Calculated properties

Crystal; Symmetry; Method; Result
CaYPt2; P4/mmm; DFT (r2SCAN); volume 21.1 Å³ per atom
La4Pt3Si; Pmm2; DFT (r2SCAN); "interband ε2 (3 eV) 13; interband ε2 (5 eV) 8.5"